Formula; Symmetry; Theory; Remark; Result
monoclinic Hf₂S₃; C2/m; DFT (r2SCAN); doubtful: two programs disagree under PBEsol; "unit cell volume 392.7 Å³; number of formula units Z 4; volume per atom 19.64 Å³"
Cd3HgS4; P-43m; Stillinger-Weber (force field); -; unit cell volume (8 atoms) 199.3 Å³
rhombohedral BaPdInSn; R3m; rev-vdW-DF2; -; "cell volume (hexagonal axes, 12 atoms) 360.9 Å³; volume per atom 30.08 Å³"
orthorhombic Ge₂SnSe₂Te; Imm2; DFT (PBEsol); -; "conventional cell volume 298.3 Å³; number of formula units Z 2"
MnInCl2F; P4/mmm; r2SCAN+U; -; "unit-cell volume 109.2 Å³; number of atoms in the cell 5; volume per atom 21.84 Å³"
monoclinic Mn₃Fe₂Se₆; C2; DFT (r2SCAN); -; "unit cell volume 540.5 Å³; number of atoms in the cell 22"
orthorhombic La₂AgCu; Amm2; DFT (PBEsol); -; volume of the unit cell (Z = 2) 204.4 Å³
Re3PtS4Te4; R3m; MACE-MPA-0 (machine-learned potential); -; "cell volume (hexagonal axes) 834.4 Å³; number of atoms in the cell 36"
tetragonal LaRu₂Sb₂; I4/mmm; PET-OMat-S (machine-learned potential); -; "unit cell volume 222.7 Å³; number of atoms in the cell 10; volume per atom 22.27 Å³"
orthorhombic CuAl₅; Pmmn; PET-OMat-S (machine-learned potential); -; unit-cell volume (Z = 2) 188.6 Å³
triclinic C₁₄H₁₆CuN₂O₆; P-1; r2SCAN+rVV10; -; volume of the conventional unit cell (78 atoms) 737.1 Å³
orthorhombic PdAg₂ZnAl₄; Amm2; PET-MAD-S 1.6 (machine-learned potential); -; volume of the unit cell (16 atoms) 255.7 Å³
hexagonal LiZrNO; P-6m2; DFT (r2SCAN); -; "unit cell volume 48.81 Å³; number of atoms in the cell 4"
tetragonal V₈O; P4₂/mnm; r2SCAN+D3(BJ); -; "unit cell volume (18 atoms) 219.1 Å³; volume per atom 12.17 Å³"
monoclinic Sn₂S₃Se; C2/m; PET-OMAD-S+D3(BJ) (machine-learned potential); -; "unit cell volume 522.5 Å³; number of formula units Z 4"
orthorhombic Cd₄ZnS₄Te; Imm2; WC; -; "unit-cell volume 509.4 Å³; number of formula units Z 2; volume per atom 25.47 Å³"
In2S2Se; C2; PET-OMat-S (machine-learned potential); -; cell volume V (20 atoms) 483.5 Å³
rhombohedral La₂AgAu; R3m; PET-MAD-S 1.6 (machine-learned potential); -; unit cell volume (hexagonal axes, 12 atoms) 363.5 Å³
tetragonal KrCl₂; P4₂/mnm; r2SCAN+rVV10; -; conventional cell volume (Z = 2) 251.4 Å³
TiBr3; R-3; DFT-LDA; -; "unit cell volume (hexagonal axes, Z = 6) 597.4 Å³; volume per atom 24.89 Å³"
cubic Hf₃TaN; Pm-3m; PET-OMat-S (machine-learned potential); -; "unit-cell volume 87.95 Å³; number of formula units Z 1; volume per atom 17.59 Å³"
tetragonal Fe₂AlSi; P4/mmm; DFT-LDA; -; unit cell volume (Z = 1) 41.90 Å³
tetragonal La₂Ag₃Al₄Ge; P-4m2; DFT (r2SCAN); -; volume of the conventional unit cell (Z = 1) 211.0 Å³
tetragonal In₄SbPBi₂; I-4; AM05; -; "unit cell volume 541.1 Å³; number of formula units Z 2"